First-principles data

hybrid DFT (HSE06) gives the vacancy-C pair (V_O–C_O) in monoclinic zirconium(IV) oxide (#14) (remark: C_O–v_O(+6) may not be converged) a (6+/0) level relative to the valence band maximum of 2.59 eV and a (6+/0) level's depth below the conduction band minimum of 2.61 eV.